1. CsVF3 [P63/mmc]: HSE volume of the unit cell (10 atoms) 190.8 Å³, volume per atom 19.08 Å³
2. Sr4SeS3 [No. 65]: PET-OMat-S (machine-learned potential) conventional cell volume 459.5 Å³, number of atoms in the cell 16